DFT (r2SCAN) predicts that BaZn₂P₂ [P3̄m1, trigonal] (remark: with a line 78% as strong at 137 cm⁻¹) has a strongest Raman line above 50 cm⁻¹ of 78 cm⁻¹.

DFT (r2SCAN) predicts that Ta₂Pt₉Al [P4/mmm, tetragonal] has a bulk modulus of 265 GPa.

DFT (r2SCAN) predicts that Li₂BaS₂ [I4/mmm, tetragonal] has a mean electron mass of 0.60 electron masses.

r2SCAN shifted to the HSE06 gap predicts that MnScInS₃ [Cmcm, orthorhombic] has a refractive index at 589 nm (along a) of 3.28, a refractive index at 589 nm (along b) of 3.28 and a refractive index at 589 nm (along c) of 3.22.

r2SCAN+rVV10 shifted to the HSE06 gap predicts that RbLiInBr₃ [P2₁/m, monoclinic] has a refractive index at long wavelengths of 1.82, an electronic permittivity of 3.31, a refractive index at 589 nm of 1.88, a birefringence at long wavelengths of 0.042, a birefringence at 589 nm of 0.052 and a Abbe number of 18.

DFT (r2SCAN) gives BaAuZn [P6₃/mmc, hexagonal] an interband ε2 (3 eV) of 4.2 and an interband ε2 (5 eV) of 5.6.

DFT (r2SCAN) gives MnPd2Pt2 [C2/m] a computed band gap of 0.00 eV.

HSE06 with spin–orbit coupling gives electron transport in LuBiO₄ [C2/c, monoclinic] a Seebeck coefficient at 600 K (doping 1e+18 per cm³) of -445 μV/K, a Seebeck coefficient at 600 K (doping 1e+19 per cm³) of -251 μV/K and a Seebeck coefficient at 600 K (doping 1e+20 per cm³) of -93 μV/K.

r2SCAN with HSE06 band edges gives Ca(Zr) in CaZr₂TeO₈ [Cmmm, orthorhombic] an emission width at 300 K (electron capture at charge -1) of 0.78 eV.

r2SCAN shifted to the HSE06 gap predicts that CaTiSeO₆ [P3̄1c, trigonal] has an onset of direct absorption at 1 per μm of 4.35 eV, a computed onset above band gap of 0.43 eV, an onset of direct absorption at 10 per μm of 4.91 eV, a direct absorption at 589 nm of 0.00 per μm and an efficiency of an ideal solar cell 0.5 μm thick by direct absorption of 0.0 %.

DFT (r2SCAN) predicts that La₃WO₆Cl₃ [P6₃/m, hexagonal] (temperature: 600 K) has a frequency below which heat is carried in 100 nm grains (50%) of 61 cm-1 and a frequency below which heat is carried in 100 nm grains (90%) of 377 cm-1.

r2SCAN with spin–orbit coupling predicts that defect chalcopyrite HgAl₂Te₄ has a undoped conductivity over relaxation time (a, 600 K) of 1.6e-05 ×10¹⁸ per Ω m s, a undoped conductivity over relaxation time (a, 900 K) of 0.0025 ×10¹⁸ per Ω m s, a undoped conductivity over relaxation time (c, 600 K) of 1.1e-05 ×10¹⁸ per Ω m s and a undoped conductivity over relaxation time (c, 900 K) of 0.0015 ×10¹⁸ per Ω m s.